## Cr2TiTe4 (space group C2/m)
r2SCAN+rVV10 results
bulk modulus B: 58 GPa